Q: What does r²SCAN give for ordered Zr₀.₅Ti₀.₅Mn₂ [R3m]?
A: The magnetic polarization J is 0.50 T and the spin polarisation at the Fermi level is 36 %.